Computed values

Q: What does r²SCAN give for monoclinic InTa₃O₉ in P2₁/m?
A: The elastic constant C44 is 34.3 GPa, the elastic constant C55 is 112 GPa, the elastic constant C66 is 17.1 GPa, the elastic constant C15 is -10.8 GPa, the elastic constant C25 is -0.8 GPa and the elastic constant C35 is -34.7 GPa.